Computed values

According to r2SCAN, with independent particles, L21 GaFeCo2 has a 365 nm k value of the film of 2.89 and an optical constant n of the film at a wavelength of 365 nm of 1.97.

At the r2SCAN, with independent particles level, cubic AcB6 (space group Pm-3m) shows a 365 nm k value of the film of 0.80 and an optical constant n of the film at a wavelength of 365 nm of 3.03.

According to r2SCAN with the gap of HSE06, with independent particles, monoclinic Cu2Pb4Se5 (space group C2/m) has a 365 nm k value of the film of 3.07 and an optical constant n of the film at a wavelength of 365 nm of 3.78.

According to r2SCAN, with independent particles, Sr2Pd4Sn3 (space group Cmce) has a 365 nm k value of the film of 1.86 and an optical constant n of the film at a wavelength of 365 nm of 1.79.

According to r2SCAN, with independent particles, cubic InAg2Gd (space group Fm-3m) has a 365 nm k value of the film of 2.50 and an optical constant n of the film at a wavelength of 365 nm of 2.29.

According to r2SCAN with the gap of HSE06, with independent particles, G-lanthanum pyrosilicate (space group P21/c) has a 365 nm k value of the film of 0.00 and an optical constant n of the film at a wavelength of 365 nm of 1.80.

At the r2SCAN with the gap of HSE06, with independent particles level, tetragonal Ga2SiSe (space group I-42d) shows a 365 nm k value of the film of 1.36 and an optical constant n of the film at a wavelength of 365 nm of 3.87.

According to r2SCAN, with independent particles, Ti3Re2FeO (space group Fd-3m) has a 365 nm k value of the film of 3.50 and an optical constant n of the film at a wavelength of 365 nm of 2.86.